First-principles data

Compound & Symmetry & Functional & Result \\
\hline
cadmium orthosilicate & No. 55 & LDA & conventional cell volume 145.8 Å³; number of atoms in the cell 14 \\
HfNiSn & P63/mmc & PET-OMat-S (machine-learned potential) & unit-cell volume 105.8 Å³; number of formula units Z 2 \\
Ti3Pt2CoAl3 & No. 189 & HISS & unit cell volume 133.0 Å³; number of atoms in the cell 9 \\
CSi4 & No. 119 & LDA & unit cell volume 308.5 Å³; number of formula units Z 4 \\
LaTi2BiO6 & No. 8 & GGA-PBEsol & conventional cell volume (Z = 2) 242.5 Å³ \\
C7H7NO4Se & No. 19 & r²SCAN+rVV10 & unit-cell volume 788.8 Å³; number of formula units Z 4; volume per atom 9.860 Å³ \\
fluorite cadmium difluoride & - & rSCAN & cell volume (Z = 4) 155.3 Å³; volume per atom 12.94 Å³ \\
Ba2Rh3Ir & R-3m & GGA-PBEsol & unit cell volume (hexagonal axes) 351.7 Å³; number of formula units Z 3 \\
Ag2Al2Te3S & No. 5 & r²SCAN+rVV10 & unit cell volume 441.9 Å³; number of atoms in the cell 16 \\
FeMn4CoPt4 & No. 38 & GGA-PBEsol & cell volume V (Z = 2) 264.7 Å³ \\
Rh2GaAs & No. 4 & r²SCAN+rVV10 & unit cell volume (8 atoms) 115.8 Å³ \\
TaPt & No. 129 & r²SCAN & cell volume V 66.81 Å³; number of formula units Z 2 \\